Calculated properties

crystal; space group; case; functional; result
CaLaGe3; Fmmm; wavelength: 555, thickness: 200; DFT (PBEsol); "yellowness b* -2; chroma C* 2; share of sunlight that a flat surface absorbs 51 %; transmittance of daylight through a film 200 nm thick 0.00 %; width of the hyperbolic range of photon energy 0.00 eV; contrast of the reflectance between polarisations at 555 nm 11 points"
CdIn; Pm-3m; wavelength: 633, thickness: 10; DFT (PBEsol); "yellowness b* 0.0; chroma C* 0.0; share of sunlight that a flat surface absorbs 7 %; transmittance of daylight through a film 10 nm thick 20 %; width of the hyperbolic range of photon energy 0.00 eV; contrast of the reflectance between polarisations at 633 nm 0 points"